Simulation summary

Calculations on the (111) surface of VW3 (space group Fm-3m) with r²SCAN yield a γ_surf of 3.77 J m-2.

With r²SCAN, we obtain for the (10-13) surface of Al4 Ge6 La3 (space group P-3m1, #164) (outermost layer Al, subsurface Al and LaGe2) a γ_surf of 0.67 J m-2.